DFT results

Crystal & Space group & System & Functional & Remark & Result \\
\hline
SrMgGe2O6 & C2/c & electrons & r2SCAN + spin-orbit coupling & - & Seebeck coefficient at 900 K (doping 1e+18 per cm³) -520 μV/K; Seebeck coefficient at 900 K (doping 1e+19 per cm³) -323 μV/K; Seebeck coefficient at 900 K (doping 1e+20 per cm³) -145 μV/K \\
monoclinic PtGeS$_3$ & C2/m & holes in the valence band & HSE06 + spin-orbit coupling & - & Seebeck coefficient at 900 K (doping 1e+18 per cm³) 657 μV/K; Seebeck coefficient at 900 K (doping 1e+19 per cm³) 459 μV/K; Seebeck coefficient at 900 K (doping 1e+20 per cm³) 265 μV/K; Seebeck coefficient at 900 K (doping 1e+21 per cm³) 106 μV/K \\
rhombohedral Mg$_2$La$_3$Sb$_3$O$_{14}$ & R$\bar{3}$m & holes in the valence band & HSE06 + spin-orbit coupling & - & Seebeck coefficient at 900 K (doping 1e+18 per cm³) 835 μV/K; Seebeck coefficient at 900 K (doping 1e+19 per cm³) 636 μV/K; Seebeck coefficient at 900 K (doping 1e+20 per cm³) 438 μV/K; Seebeck coefficient at 900 K (doping 1e+21 per cm³) 244 μV/K \\
C10H10LiNO3 & C2, No. 5 & electron carriers & r2SCAN + spin-orbit coupling & - & Seebeck coefficient at 900 K (doping 1e+18 per cm³) -769 μV/K; Seebeck coefficient at 900 K (doping 1e+19 per cm³) -570 μV/K; Seebeck coefficient at 900 K (doping 1e+20 per cm³) -371 μV/K; Seebeck coefficient at 900 K (doping 1e+21 per cm³) -164 μV/K \\
tetragonal Al$_2$GeSe & I$\bar{4}$2d & holes in the valence band & HSE06 + spin-orbit coupling & - & Seebeck coefficient at 900 K (doping 1e+18 per cm³) 758 μV/K; Seebeck coefficient at 900 K (doping 1e+19 per cm³) 560 μV/K; Seebeck coefficient at 900 K (doping 1e+20 per cm³) 362 μV/K; Seebeck coefficient at 900 K (doping 1e+21 per cm³) 172 μV/K \\
monoclinic Zr$_2$BaF$_{10}$ & C2/c & n-type carriers & r2SCAN + spin-orbit coupling & - & Seebeck coefficient at 900 K (doping 1e+18 per cm³) -768 μV/K; Seebeck coefficient at 900 K (doping 1e+19 per cm³) -569 μV/K; Seebeck coefficient at 900 K (doping 1e+20 per cm³) -371 μV/K; Seebeck coefficient at 900 K (doping 1e+21 per cm³) -171 μV/K \\
orthorhombic BeMgTe$_2$ & Pmn2$_1$ & n-type carriers & HSE06 + spin-orbit coupling & - & Seebeck coefficient at 900 K (doping 1e+18 per cm³) -580 μV/K; Seebeck coefficient at 900 K (doping 1e+19 per cm³) -385 μV/K; Seebeck coefficient at 900 K (doping 1e+20 per cm³) -210 μV/K; Seebeck coefficient at 900 K (doping 1e+21 per cm³) -82 μV/K \\
tetragonal SnZrTe & P4/nmm & n-type carriers & r2SCAN + spin-orbit coupling & The undoped crystal's own electrons and holes change the coefficient by 10 μV/K or more up to 10²¹ per cm³ at 300 K, up to 10²¹ at 600 K and up to 10²¹ at 900 K, and the second set's often at heavier doping and lower temperature too. Those values, of which some even have their sign reversed, hang on the overlap, and on giving electrons and holes the same relaxation time. r2SCAN can close a real gap. HSE06 gives these bands no gap & Seebeck coefficient at 900 K (doping 1e+18 per cm³) 24 μV/K; Seebeck coefficient at 900 K (doping 1e+19 per cm³) 24 μV/K; Seebeck coefficient at 900 K (doping 1e+20 per cm³) 20 μV/K \\
orthorhombic CdAg$_2$GeS$_4$ & Pna2$_1$ & n-type carriers & HSE06 + spin-orbit coupling & - & Seebeck coefficient at 900 K (doping 1e+18 per cm³) -429 μV/K; Seebeck coefficient at 900 K (doping 1e+19 per cm³) -238 μV/K; Seebeck coefficient at 900 K (doping 1e+20 per cm³) -88 μV/K \\
Y4C7 & P21/c & holes & HSE06 + spin-orbit coupling & - & Seebeck coefficient at 900 K (doping 1e+18 per cm³) 645 μV/K; Seebeck coefficient at 900 K (doping 1e+19 per cm³) 476 μV/K; Seebeck coefficient at 900 K (doping 1e+20 per cm³) 285 μV/K; Seebeck coefficient at 900 K (doping 1e+21 per cm³) 125 μV/K \\
tetragonal ordered Mg$_{0.5}$Cd$_{0.5}$S & P$\bar{4}$m2 & holes in the valence band & HSE06 + spin-orbit coupling & - & Seebeck coefficient at 900 K (doping 1e+18 per cm³) 784 μV/K; Seebeck coefficient at 900 K (doping 1e+19 per cm³) 586 μV/K; Seebeck coefficient at 900 K (doping 1e+20 per cm³) 390 μV/K; Seebeck coefficient at 900 K (doping 1e+21 per cm³) 206 μV/K \\
6R-calcium disilicide & R$\bar{3}$m & holes in the valence band & r2SCAN + spin-orbit coupling & The undoped crystal's own electrons and holes change the coefficient by 10 μV/K or more up to 10²¹ per cm³ at 300 K, up to 10²¹ at 600 K and up to 10²¹ at 900 K, and the second set's often at heavier doping and lower temperature too. Those values, of which some even have their sign reversed, hang on the overlap, and on giving electrons and holes the same relaxation time. r2SCAN can close a real gap. HSE06 gives these bands no gap & Seebeck coefficient at 900 K (doping 1e+18 per cm³) -28 μV/K; Seebeck coefficient at 900 K (doping 1e+19 per cm³) -28 μV/K; Seebeck coefficient at 900 K (doping 1e+20 per cm³) -28 μV/K; Seebeck coefficient at 900 K (doping 1e+21 per cm³) -24 μV/K \\
triclinic C$_{11}$H$_9$CuIN$_3$O & P$\bar{1}$ & n-type carriers & HSE06 + spin-orbit coupling & - & Seebeck coefficient at 900 K (doping 1e+18 per cm³) -726 μV/K; Seebeck coefficient at 900 K (doping 1e+19 per cm³) -527 μV/K; Seebeck coefficient at 900 K (doping 1e+20 per cm³) -329 μV/K; Seebeck coefficient at 900 K (doping 1e+21 per cm³) -126 μV/K \\
monoclinic Rb$_2$TeSe$_4$ & C2/m & holes in the valence band & r2SCAN + spin-orbit coupling & The undoped crystal's own electrons and holes change the coefficient by 10 μV/K or more up to 10¹⁸ per cm³ at 900 K, and the second set's often at heavier doping and lower temperature too. Those values hang on the gap, and on giving electrons and holes the same relaxation time. r2SCAN usually makes a gap too narrow. HSE06 gives these bands a gap of 1.62 eV & Seebeck coefficient at 900 K (doping 1e+18 per cm³) 552 μV/K; Seebeck coefficient at 900 K (doping 1e+19 per cm³) 546 μV/K; Seebeck coefficient at 900 K (doping 1e+20 per cm³) 351 μV/K; Seebeck coefficient at 900 K (doping 1e+21 per cm³) 159 μV/K \\
diaspore (AlO(OH)) & Pnma & holes & r2SCAN + spin-orbit coupling & - & Seebeck coefficient at 900 K (doping 1e+18 per cm³) 795 μV/K; Seebeck coefficient at 900 K (doping 1e+19 per cm³) 597 μV/K; Seebeck coefficient at 900 K (doping 1e+20 per cm³) 400 μV/K; Seebeck coefficient at 900 K (doping 1e+21 per cm³) 211 μV/K \\
MgNiF6 & R-3 & electrons & r2SCAN+U + spin-orbit coupling & The electrons are so heavy that they may hop rather than move in bands, which the calculation assumes & Seebeck coefficient at 900 K (doping 1e+18 per cm³) -895 μV/K; Seebeck coefficient at 900 K (doping 1e+19 per cm³) -696 μV/K; Seebeck coefficient at 900 K (doping 1e+20 per cm³) -498 μV/K; Seebeck coefficient at 900 K (doping 1e+21 per cm³) -298 μV/K \\